Rb2LiAlF6 [Pmm2, no. 25] by r²SCAN -> unit cell volume (Z = 3) 411.3 Å³